hcp lutetium by vdW-DF-cx → unit cell volume 55.10 Å³, number of atoms in the cell 2
Sr3BiMnFeSb2O12 (space group Cc) by r2SCAN → unit cell volume (80 atoms) 1038 Å³
CoTiAl6 (space group P-6m2) by MACE-MPA-0 (machine-learned potential) → unit cell volume (8 atoms) 123.9 Å³, volume per atom 15.49 Å³
Ag4AlIn3Se8 (space group C2) by PBEsol → unit cell volume (32 atoms) 847.0 Å³, volume per atom 26.47 Å³
YAgAl (space group P6_3/mmc) by PET-OMat-S (machine-learned potential) → unit cell volume 131.0 Å³, number of formula units Z 2
δ-Pd2Al3 (space group P-3m1) by LAK → unit cell volume (5 atoms) 81.88 Å³
MoAl3 (space group Immm) by r2SCAN → unit cell volume (Z = 2) 119.8 Å³
Pt4AuZn (space group Cmmm) by r2SCAN → unit cell volume 183.7 Å³, number of atoms in the cell 12
NbGeSb (space group P4/nmm) by r2SCAN → unit cell volume (6 atoms) 114.8 Å³
HfNiAl5 (space group P4/mmm) by PBEsol → unit cell volume (Z = 1) 110.9 Å³, volume per atom 15.84 Å³
Cs4RhCuC4 (space group P-3m1) by PBEsol → unit cell volume (10 atoms) 275.7 Å³
gamma-MoC (space group P-6m2) by PET-MAD-S 1.6 (machine-learned potential) → unit cell volume 20.77 Å³, number of atoms in the cell 2
Y7Pd8PtBi8 (space group R3m) by r2SCAN → unit cell volume (hexagonal axes, 72 atoms) 1791 Å³
L21 HfPd2Al by PBEsol → unit cell volume 255.7 Å³, number of atoms in the cell 16, volume per atom 15.98 Å³
barium peroxide (space group Pa-3) by r2SCAN → unit cell volume (12 atoms) 228.5 Å³
Sn2GeSiO6 (space group R3) by PBEsol → unit cell volume (hexagonal axes, 30 atoms) 424.1 Å³, volume per atom 14.14 Å³
thortveitite-type Sc2Ge2O7 (space group C2/m) by r2SCAN → unit cell volume 274.3 Å³, number of atoms in the cell 22
full-Heusler HfNi2Sn by PBEsol → unit cell volume 238.3 Å³, number of formula units Z 4, volume per atom 14.89 Å³
TaNbC2 (space group P-6) by r2SCAN → unit cell volume 146.2 Å³, number of formula units Z 3
AgCuPdO2 (space group P1) by r2SCAN → unit cell volume 258.6 Å³, number of formula units Z 4
Pb2SbNbO6 (space group Amm2) by PW91 (remark: doubtful: it relaxed to a cell whose proportions differ from the given one's by over 8%) → unit cell volume (Z = 2) 352.8 Å³
CaAg2GeS4 (space group I222) by HSE06 → unit cell volume 357.9 Å³, number of atoms in the cell 16
spinel magnesium chromite by HSE06+D3 → unit cell volume 565.0 Å³, number of formula units Z 8
Cr3Al (space group Pm-3n) by AM05 → unit cell volume 93.59 Å³, number of formula units Z 2